Calculated properties

## LaN2 in C2/c
r2SCAN results
permittivity at 633 nm (ε1): 0.23
permittivity at 633 nm (ε2): 1.2

## tetragonal Cs4Hg3Br10 in #139
r2SCAN+rVV10 results
permittivity at 633 nm (ε1): 4.9
permittivity at 633 nm (ε2): 0.76

## Pt3B2 in R-3c
r2SCAN results
permittivity at 633 nm (ε1): 8.8
permittivity at 633 nm (ε2): 18

## tetragonal Rb4TlBr6 in #128
r2SCAN+rVV10 results
permittivity at 633 nm (ε1): 2.1
permittivity at 633 nm (ε2): 1.1

## tetragonal Ca2NiAgN in #123
r2SCAN results
permittivity at 633 nm (ε1): 1.8
permittivity at 633 nm (ε2): 12

## tetragonal Li4Au2CdAl in #115
r2SCAN results
permittivity at 633 nm (ε1): -17
permittivity at 633 nm (ε2): 5.0

## tetragonal VRuPt2 in #123
r2SCAN results
permittivity at 633 nm (ε1): 1.0
permittivity at 633 nm (ε2): 48

## trigonal WMoTeSeS2 in #156
r2SCAN+rVV10 results
permittivity at 633 nm (ε1): 17
permittivity at 633 nm (ε2): 8.0

## hexagonal KCo2In9 in #191
r2SCAN results
permittivity at 633 nm (ε1): -3.2
permittivity at 633 nm (ε2): 33

## monoclinic Nb5W5Mo2 in #12
r2SCAN results
permittivity at 633 nm (ε1): -3.2
permittivity at 633 nm (ε2): 24

## tetragonal ErCuAs2 in #129
r2SCAN results
permittivity at 633 nm (ε1): 2.5
permittivity at 633 nm (ε2): 13

## rhombohedral Cu5Ge2 in #166
r2SCAN results
permittivity at 633 nm (ε1): -9.0
permittivity at 633 nm (ε2): 2.9

## Ti2Ir3Ga2 in R-3m
r2SCAN results
permittivity at 633 nm (ε1): 13
permittivity at 633 nm (ε2): 18

## tetragonal TaCoAu in #107
r2SCAN results
permittivity at 633 nm (ε1): 22
permittivity at 633 nm (ε2): 29

## monoclinic Zr3Ru2Ga4 in #12
r2SCAN results
permittivity at 633 nm (ε1): 2.4
permittivity at 633 nm (ε2): 22

## orthorhombic Hf3Zn3Al in #44
r2SCAN results
permittivity at 633 nm (ε1): 2.4
permittivity at 633 nm (ε2): 15

## tetragonal CaSc2Pt2 in #139
r2SCAN results
permittivity at 633 nm (ε1): -3.7
permittivity at 633 nm (ε2): 15

## tetragonal Sr2RhIr3Sn4 in #115
r2SCAN results
permittivity at 633 nm (ε1): -6.0
permittivity at 633 nm (ε2): 14

## monoclinic Ca2Pd2In3 in #12
r2SCAN results
permittivity at 633 nm (ε1): -6.3
permittivity at 633 nm (ε2): 14

## cubic Y3Pd20P6 in #225
r2SCAN results
permittivity at 633 nm (ε2): 14

## orthorhombic Ba2Cu5Al5 in #38
r2SCAN results
permittivity at 633 nm (ε1): -3.7
permittivity at 633 nm (ε2): 27

## Yb3GaC in Pm-3m
r2SCAN results
permittivity at 633 nm (ε1): 4.7
permittivity at 633 nm (ε2): 11

## NdAgPb in P63mc
r2SCAN results
permittivity at 633 nm (ε1): 3.3
permittivity at 633 nm (ε2): 28

## ScHf5Fe6 in Immm
r2SCAN results
permittivity at 633 nm (ε1): 8.9
permittivity at 633 nm (ε2): 28

## hexagonal YCuP in #187
r2SCAN results
permittivity at 633 nm (ε1): 17
permittivity at 633 nm (ε2): 17

## C15 YIr2
r2SCAN results
permittivity at 633 nm (ε1): -6.8
permittivity at 633 nm (ε2): 39

## orthorhombic Y2RhZn in #38
r2SCAN results
permittivity at 633 nm (ε1): -4.2
permittivity at 633 nm (ε2): 16

## orthorhombic VZn in #67
r2SCAN results
permittivity at 633 nm (ε1): 5.9
permittivity at 633 nm (ε2): 23

## cubic MnPt6Cu in #225
r2SCAN results
permittivity at 633 nm (ε1): -10
permittivity at 633 nm (ε2): 22

## tetragonal Sc2WNi9 in #123
r2SCAN results
permittivity at 633 nm (ε1): 8.4
permittivity at 633 nm (ε2): 38

## rhombohedral Y8GeAs3Se4 in #166
r2SCAN results
permittivity at 633 nm (ε1): 5.4
permittivity at 633 nm (ε2): 5.2

## κ-Zr9Mo4S
r2SCAN results
permittivity at 633 nm (ε1): 2.6
permittivity at 633 nm (ε2): 29